Q: What does r²SCAN give for Sb2OS2 in P21/m?
A: The maximum eigenvalue of the hole effective-mass tensor is 37.56 mₑ, the separation ΔE between the top valence band and the next lower band at the hole band edge is 0.19 eV, the smallest splitting between the lowest and next conduction bands near the conduction band minimum is 0.00 eV, the smallest energy separation to the next band among states near the valence band maximum is 0.08 eV and the average in-plane hole effective mass (r2SCAN) is 0.10 mₑ.

Task: estimate the PBE+D3(BJ) result for CaF2 in Fm-3m (at 2 GPa).
Answer: mh* (harmonic average over directions) 1.925 mₑ

Q: What does rev-vdW-DF2 give for a 2D sheet of PbBr2 in R-3m (3 layers)?
A: The cleavage energy is 0.18 J/m2.

Q: What does r²SCAN give for LuPdAu2 in P4/mmm?
A: The density ρ is 15.31 g cm⁻³, the cohesive energy is 4.53 eV atom⁻¹ and the DOS at EF is 0.485 per eV per atom.